First-principles data

Ni6AlSi (P4/mmm) | r²SCAN | bulk modulus: 222 GPa